Simulation summary

r²SCAN+rVV10 with HSE06 band edges run on As2Te2Se in R-3m, rhombohedral, Te vacancy defect (Vac_Te), at the allowed chemical potentials that minimize its formation energy (remark: further charges may be stable) finished: formation energy for EF in the middle of the band gap = 0.94 eV
DFT (r2SCAN) run on PuAg2F6 in Immm, orthorhombic finished: E_above_hull = 13 meV atom⁻¹, atomization energy per atom = 4.28 eV atom⁻¹, volumetric mass density = 7.06 g/cm³, formation energy E_f calculated with spin–orbit coupling (SOC) = -2.711 eV atom⁻¹
r²SCAN+rVV10 with HSE06 band edges run on Al2BiSe4 in P4/nnc, tetragonal, F dopant on a Se site (F_Se) (remark: further charges may be stable) finished: emission linewidth at room temperature for hole capture by the -1 charge state = 0.57 eV
DFT (r2SCAN) run on AlIrY2 in P21/m, monoclinic finished: orbital-resolved DOS at EF for Y 4d (eV⁻¹ per Y atom) = 0.72, orbital-resolved DOS at EF for Ir 5d (eV⁻¹ per Ir atom) = 0.31, orbital-resolved DOS at EF for Al 3p (eV⁻¹ per Al atom) = 0.74